Compound; Symmetry; Theory; Remark; Net moment per formula unit [μB]
samarium ruthenium germanide (SmRu2Ge2); No. 139; HSE; other calculations of this phase find no net moment; 5.27
W3MoFe8 intermetallic; No. 156; r²SCAN; -; 20.94
LiSr2Rh intermetallic; No. 225; r²SCAN; -; 0.00
scandium nickel boride (ScNi12B6); No. 36; r²SCAN; -; 0.00
Sc3Pd2AuSiSb2; Imm2; GGA-PBEsol; -; 0.00
CsTa2O5F; No. 33; r²SCAN; -; 0.00
manganese aluminum oxide (MnAlO4); No. 109; r²SCAN+U; -; 2.00
lanthanum magnesium molybdenum oxide (La4MgMo2O12); No. 148; r²SCAN+U; -; 0.00
Sc2LaCu; P4mm; HSE; another spin order may be lower; 1.19
nickel manganese tantalum oxide (Ni2MnTaO6); No. 146; r²SCAN; another spin order may be lower; 4.0
cesium sodium mercury telluride (CsNaHgTe2); No. 119; r²SCAN; -; 0.00
calcium platinum oxide (Ca3PtO); No. 221; GGA-PBE; -; 0.00
Pr2Tb2ScSi4; P21/c; r²SCAN; "4f moments left out; the magnetic order is undecided"; 0.98
TaFe6Al5; P2/m; r²SCAN; -; 0.00
cobalt chromium hydride (CoCrH6); No. 148; LDA; another spin order may be lower; 3.00
praseodymium chromium germanide (PrCrGe3); No. 194; r²SCAN; 4f moments left out; 0.00
cesium nickel cobalt fluoride (Cs2Ni3CoF12); No. 12; r²SCAN+U; -; 1.00
MnFe3Ga2 intermetallic; No. 65; r²SCAN; -; 10.72
rhenium ruthenium aluminum silicide (Re8RuAl2Si3); No. 99; r²SCAN; -; 0.00
potassium trichloride (KCl3); No. 49; r²SCAN; -; 0.00
Fe3O4; C2/m; r²SCAN+U; -; 0.50
ScCdSbTe; P3m1; HSE; -; 0.00
lead scandium hafnium oxide (Pb2Sc4HfO12); No. 1; r²SCAN; -; 0.00
TiMo2SnS8; P2/m; r²SCAN+D3(BJ); another spin order may be lower; 3.24
samarium iridium boride (SmIr3B); No. 221; WC; another spin order may be lower; 5.06
Ca2OCl2; No. 15; r²SCAN; -; 0.00
lead manganese sulfide (PbMnS3); No. 186; GGA-PBE; another spin order may be lower; 2.95
uranium iron arsenide (UFeAs2); No. 129; MS-B86bl; other calculations of this phase find no net moment; 0.63
silver plumbite (Ag2PbO2); No. 15; r²SCAN; -; 0.00
gadolinium dysprosium carbide (GdDyC4); No. 65; GGA-PBEsol; 4f moments left out; 0.00
Zr3Co4Zn intermetallic; No. 166; LDA; another spin order may be lower; 1.33
nickel dichromate (NiCr2O7); No. 148; r²SCAN+U; the magnetic order is undecided; 0.5